Computed values

| Crystal | Symmetry | Theory | Result | observed |
|---|---|---|---|---|
| Sr2SeBr2 | R-3m | r2SCAN+rVV10 shifted to the HSE06 gap | long-wavelength refractive index 1.90; electronic part of the relative permittivity (ε_el) 3.61; refractive index n (λ = 589 nm) 1.96; long-wavelength Δn 0.033; birefringence at a wavelength of 589 nm 0.040; reciprocal dispersive power 23 | - |
| triclinic NaEu(C2O4)(SO3)·3H2O | P-1, No. 2 | r2SCAN+rVV10 shifted to the HSE06 gap | long-wavelength refractive index 1.69; electronic part of the relative permittivity (ε_el) 2.85; refractive index n (λ = 589 nm) 2.02; long-wavelength Δn 0.088; birefringence at a wavelength of 589 nm 0.526; photon energy at which the direct absorption coefficient reaches 1 μm⁻¹ 2.22 eV | - |
| cubic RbNa3Pa4O12 | Im-3, No. 204 | r2SCAN shifted to the HSE06 gap + spin-orbit coupling | long-wavelength refractive index 1.93; electronic part of the relative permittivity (ε_el) 3.74; refractive index n (λ = 589 nm) 1.97; reciprocal dispersive power 36; photon energy at which the direct absorption coefficient reaches 1 μm⁻¹ 5.01 eV; calculated onset energy in excess of the band gap E_g 0.60 eV | - |
| hexagonal Ba5(O2)(PO4)3 | P6_3/m, No. 176 | r2SCAN shifted to the HSE06 gap | long-wavelength refractive index 1.68; electronic part of the relative permittivity (ε_el) 2.81; refractive index n (λ = 589 nm) 1.69; long-wavelength Δn 0.040; birefringence at a wavelength of 589 nm 0.050; photon energy at which the direct absorption coefficient reaches 1 μm⁻¹ 2.97 eV | - |
| orthorhombic KLuNiO3 | Cmcm, No. 63 | r2SCAN+U shifted to the HSE06 gap | long-wavelength refractive index 1.84; electronic part of the relative permittivity (ε_el) 3.39; refractive index n (λ = 589 nm) 1.89; long-wavelength Δn 0.148; birefringence at a wavelength of 589 nm 0.176; reciprocal dispersive power 23 | - |
| monoclinic FeSe2O5 | C2/c, No. 15 | r2SCAN+U shifted to the HSE06 gap | long-wavelength refractive index 1.99; electronic part of the relative permittivity (ε_el) 3.97; refractive index n (λ = 589 nm) 2.06; long-wavelength Δn 0.251; birefringence at a wavelength of 589 nm 0.287; reciprocal dispersive power 18 | - |
| monoclinic C18H14N2 | P2_1, No. 4 | r2SCAN+rVV10 shifted to the HSE06 gap | long-wavelength refractive index 1.96; electronic part of the relative permittivity (ε_el) 3.86; refractive index n (λ = 589 nm) 2.10; long-wavelength Δn 0.622; birefringence at a wavelength of 589 nm 0.861; photon energy at which the direct absorption coefficient reaches 1 μm⁻¹ 3.16 eV | - |
| cubic Cs2TlBiF6 | Fm-3m, No. 225 | r2SCAN shifted to the HSE06 gap | long-wavelength refractive index 1.69; electronic part of the relative permittivity (ε_el) 2.84; refractive index n (λ = 589 nm) 1.72; reciprocal dispersive power 23; photon energy at which the direct absorption coefficient reaches 1 μm⁻¹ 3.91 eV; calculated onset energy in excess of the band gap E_g 0.01 eV | - |
| hexagonal CaMnOS | P6_3mc, No. 186 | r2SCAN shifted to the HSE06 gap | long-wavelength refractive index 2.13; electronic part of the relative permittivity (ε_el) 4.52; refractive index n (λ = 589 nm) 2.21; long-wavelength Δn 0.127; birefringence at a wavelength of 589 nm 0.166; reciprocal dispersive power 17 | - |
| monoclinic LaU2O6 | P2_1, No. 4 | r2SCAN+U shifted to the HSE06 gap | long-wavelength refractive index 2.30; electronic part of the relative permittivity (ε_el) 5.28; refractive index n (λ = 589 nm) 2.79; long-wavelength Δn 0.181; birefringence at a wavelength of 589 nm 0.617; photon energy at which the direct absorption coefficient reaches 1 μm⁻¹ 1.82 eV | - |
| trigonal CuNiGaF6 | P-31c, No. 163 | r2SCAN+U shifted to the HSE06 gap | long-wavelength refractive index 1.61; electronic part of the relative permittivity (ε_el) 2.60; refractive index n (λ = 589 nm) 1.69; long-wavelength Δn 0.011; birefringence at a wavelength of 589 nm 0.004; photon energy at which the direct absorption coefficient reaches 1 μm⁻¹ 2.57 eV | - |
| TbOCl | P4/nmm | r2SCAN shifted to the HSE06 gap | long-wavelength refractive index 1.98; electronic part of the relative permittivity (ε_el) 3.93; refractive index n (λ = 589 nm) 2.01; long-wavelength Δn 0.041; birefringence at a wavelength of 589 nm 0.043; reciprocal dispersive power 46 | - |
| monoclinic ZnCrSnF6 | Cc, No. 9 | r2SCAN+U shifted to the HSE06 gap | long-wavelength refractive index 1.61; electronic part of the relative permittivity (ε_el) 2.58; refractive index n (λ = 589 nm) 1.63; long-wavelength Δn 0.011; birefringence at a wavelength of 589 nm 0.014; reciprocal dispersive power 33 | - |
| triclinic C16H20Cl2NiO10 | P-1, No. 2 | r2SCAN+rVV10 shifted to the HSE06 gap | long-wavelength refractive index 1.69; electronic part of the relative permittivity (ε_el) 2.85; refractive index n (λ = 589 nm) 1.72; long-wavelength Δn 0.333; birefringence at a wavelength of 589 nm 0.365; reciprocal dispersive power 31 | - |
| monoclinic K3PrNd2S6 | C2/m, No. 12 | r2SCAN+rVV10 shifted to the HSE06 gap | long-wavelength refractive index 2.17; electronic part of the relative permittivity (ε_el) 4.72; refractive index n (λ = 589 nm) 2.28; long-wavelength Δn 0.120; birefringence at a wavelength of 589 nm 0.152; reciprocal dispersive power 13 | - |
| rhombohedral Li7SbO6 | R3, No. 146 | r2SCAN shifted to the HSE06 gap | long-wavelength refractive index 1.70; electronic part of the relative permittivity (ε_el) 2.89; refractive index n (λ = 589 nm) 1.72; long-wavelength Δn 0.018; birefringence at a wavelength of 589 nm 0.020; reciprocal dispersive power 50 | - |
| KPuS2 | R-3m | r2SCAN+rVV10 shifted to the HSE06 gap | long-wavelength refractive index 2.24; electronic part of the relative permittivity (ε_el) 5.03; refractive index n (λ = 589 nm) 2.47; long-wavelength Δn 0.300; birefringence at a wavelength of 589 nm 0.534; photon energy at which the direct absorption coefficient reaches 1 μm⁻¹ 2.32 eV | - |
| monoclinic Sc2IBr2 | C2/m, No. 12 | r2SCAN+rVV10 shifted to the HSE06 gap | long-wavelength refractive index 2.69; electronic part of the relative permittivity (ε_el) 7.23; refractive index n (λ = 589 nm) 1.90; long-wavelength Δn 0.115; birefringence at a wavelength of 589 nm 0.361; photon energy at which the direct absorption coefficient reaches 1 μm⁻¹ 1.18 eV | - |
| orthorhombic Rb2PbBr3Cl | Immm, No. 71 | r2SCAN+rVV10 shifted to the HSE06 gap | long-wavelength refractive index 1.85; electronic part of the relative permittivity (ε_el) 3.41; refractive index n (λ = 589 nm) 1.94; long-wavelength Δn 0.094; birefringence at a wavelength of 589 nm 0.155; reciprocal dispersive power 9.2 | - |
| WSeS | P-3m1 | r2SCAN+rVV10 shifted to the HSE06 gap | long-wavelength refractive index 3.38; electronic part of the relative permittivity (ε_el) 11.4; refractive index n (λ = 589 nm) 4.20; long-wavelength Δn 0.684; birefringence at a wavelength of 589 nm 1.523; photon energy at which the direct absorption coefficient reaches 1 μm⁻¹ 2.11 eV | - |
| orthorhombic (H3O)F | Pnma, No. 62 | r2SCAN+rVV10 shifted to the HSE06 gap | long-wavelength refractive index 1.40; electronic part of the relative permittivity (ε_el) 1.97; refractive index n (λ = 589 nm) 1.41; long-wavelength Δn 0.066; birefringence at a wavelength of 589 nm 0.067; reciprocal dispersive power 120 | - |
| elpasolite Cs2NaLuCl6 | Fm-3m | r2SCAN+rVV10 shifted to the HSE06 gap | long-wavelength refractive index 1.69; electronic part of the relative permittivity (ε_el) 2.84; refractive index n (λ = 589 nm) 1.71; reciprocal dispersive power 48; photon energy at which the direct absorption coefficient reaches 1 μm⁻¹ 7.01 eV; calculated onset energy in excess of the band gap E_g 0.12 eV | - |
| FrGeF5 | Imma | r2SCAN shifted to the HSE06 gap | long-wavelength refractive index 1.44; electronic part of the relative permittivity (ε_el) 2.08; refractive index n (λ = 589 nm) 1.45; long-wavelength Δn 0.010; birefringence at a wavelength of 589 nm 0.011; reciprocal dispersive power 91 | - |
| rhombohedral YAg(SeO4)2 | R-3, No. 148 | r2SCAN shifted to the HSE06 gap | long-wavelength refractive index 1.79; electronic part of the relative permittivity (ε_el) 3.19; refractive index n (λ = 589 nm) 1.81; long-wavelength Δn 0.022; birefringence at a wavelength of 589 nm 0.023; reciprocal dispersive power 49 | - |
| Rb2UZrO6 | Fm-3m | r2SCAN shifted to the HSE06 gap + spin-orbit coupling | long-wavelength refractive index 2.06; electronic part of the relative permittivity (ε_el) 4.23; refractive index n (λ = 589 nm) 2.12; reciprocal dispersive power 22; photon energy at which the direct absorption coefficient reaches 1 μm⁻¹ 3.55 eV; calculated onset energy in excess of the band gap E_g 0.08 eV | - |
| monoclinic Na2Mn3Cl8 | C2/m, No. 12 | r2SCAN+U shifted to the HSE06 gap | long-wavelength refractive index 1.70; electronic part of the relative permittivity (ε_el) 2.90; refractive index n (λ = 589 nm) 1.73; long-wavelength Δn 0.016; birefringence at a wavelength of 589 nm 0.017; reciprocal dispersive power 42 | - |
| orthorhombic Ba5As2PO | Cmc2_1, No. 36 | r2SCAN+rVV10 shifted to the HSE06 gap | long-wavelength refractive index 3.06; electronic part of the relative permittivity (ε_el) 9.36; refractive index n (λ = 589 nm) 3.05; long-wavelength Δn 0.729; birefringence at a wavelength of 589 nm 0.443; photon energy at which the direct absorption coefficient reaches 1 μm⁻¹ 0.85 eV | - |
| monoclinic Cs3ThF7 | Cm, No. 8 | r2SCAN shifted to the HSE06 gap | long-wavelength refractive index 1.46; electronic part of the relative permittivity (ε_el) 2.14; refractive index n (λ = 589 nm) 1.47; long-wavelength Δn 0.005; birefringence at a wavelength of 589 nm 0.005; reciprocal dispersive power 81 | Cs3ThF7 (phase not stated): refractive index = 1.464 (at 589 nm) |
| rhombohedral UBr2F | R3m, No. 160 | r2SCAN+rVV10 shifted to the HSE06 gap | long-wavelength refractive index 1.95; electronic part of the relative permittivity (ε_el) 3.79; refractive index n (λ = 589 nm) 2.04; long-wavelength Δn 0.054; birefringence at a wavelength of 589 nm 0.119; photon energy at which the direct absorption coefficient reaches 1 μm⁻¹ 2.54 eV | - |
| monoclinic Cs3KCu2P2 | Pm, No. 6 | r2SCAN+rVV10 shifted to the HSE06 gap | long-wavelength refractive index 2.51; electronic part of the relative permittivity (ε_el) 6.30; refractive index n (λ = 589 nm) 2.98; long-wavelength Δn 0.270; birefringence at a wavelength of 589 nm 0.787; photon energy at which the direct absorption coefficient reaches 1 μm⁻¹ 1.69 eV | - |
| trigonal SrCo2F6 | P-31m, No. 162 | r2SCAN+U shifted to the HSE06 gap | long-wavelength refractive index 1.47; electronic part of the relative permittivity (ε_el) 2.17; refractive index n (λ = 589 nm) 1.48; long-wavelength Δn 0.018; birefringence at a wavelength of 589 nm 0.019; reciprocal dispersive power 78 | - |
| triclinic RbTlGeO3 | P-1, No. 2 | r2SCAN shifted to the HSE06 gap | long-wavelength refractive index 1.84; electronic part of the relative permittivity (ε_el) 3.39; refractive index n (λ = 589 nm) 1.89; long-wavelength Δn 0.067; birefringence at a wavelength of 589 nm 0.073; reciprocal dispersive power 22 | - |